DFT results

trigonal Ac3NiGa2O9 in P-3m1; r²SCAN+U; Ni-3d N(E_F) per eV per Ni atom 0.31; Ga-4s N(E_F) per eV per Ga atom 0.003; Ga-4p N(E_F) per eV per Ga atom 0.010; Ac-6d N(E_F) per eV per Ac atom 0.001; Ac-5f N(E_F) per eV per Ac atom 0.002; O-2p N(E_F) per eV per O atom 0.087